We ran r²SCAN+rVV10 on Hg3ZnAu8O16 (space group P-4m2, #115) and found that its volume of the conventional unit cell is 420.6 Å³ and its number of formula units Z is 1.
We ran BEEF-vdW on B6P (space group R-3m, #166) and found that its cell volume (hexagonal axes, Z = 6) is 368.8 Å³.
When PtBiSe (space group Pmn21) is calculated with r2SCAN, the unit cell volume is 143.3 Å³ and the number of formula units Z is 2.
We ran PBEsol on ZrRuSb (space group F-43m, #216) and found that its unit cell volume is 246.4 Å³ and its number of formula units Z is 4.
We ran PBEsol on SrCrO2 (space group P4/mmm, #123) (remark: not the ground state) and found that its cell volume V is 53.05 Å³, its number of formula units Z is 1 and its volume per atom is 13.26 Å³.
We ran LC-ωPBE on NaIrS2 (space group R-3m, #166) and found that its unit cell volume (hexagonal axes) is 207.5 Å³ and its number of atoms in the cell is 12.
We ran PET-OMat-S (machine-learned potential) on Lu2PtAg (space group P4/mmm, #123) and found that its unit cell volume (4 atoms) is 85.53 Å³.
We ran r²SCAN+D3(BJ) on C12H10O2 (space group P21/c, #14) and found that its unit cell volume is 469.0 Å³, its number of formula units Z is 2 and its volume per atom is 9.770 Å³.
When Li6TeO6 (space group R-3, #148) is calculated with HSE06, the unit cell volume (hexagonal axes) is 381.8 Å³ and the number of atoms in the cell is 39.
When K3Y2NpS6 (space group C2/m, #12) is calculated with r²SCAN+rVV10, the cell volume (Z = 2) is 625.0 Å³.
When La3Ni2Cu9 (space group Immm, #71) is calculated with r2SCAN, the unit cell volume (28 atoms) is 461.7 Å³ and the volume per atom is 16.49 Å³.
We ran r2SCAN on BaRh2SnAs (space group I4mm, #107) and found that its unit cell volume (Z = 2) is 234.3 Å³.
When SiSn (space group P-4m2, #115) is calculated with optPBE-vdW, the unit cell volume is 224.3 Å³, the number of formula units Z is 4 and the volume per atom is 28.03 Å³.
We ran r2SCAN on SrAg4As2 (space group R-3m, #166) and found that its cell volume (hexagonal axes, Z = 3) is 440.8 Å³.
When CdHgSeTe (space group Pmm2) is calculated with vdW-DF2, the unit cell volume is 145.7 Å³ and the number of atoms in the cell is 4.
When InAlSb2 (space group P3m1, #156) is calculated with MACE-MPA-0 (machine-learned potential), the unit cell volume is 394.6 Å³ and the number of atoms in the cell is 12.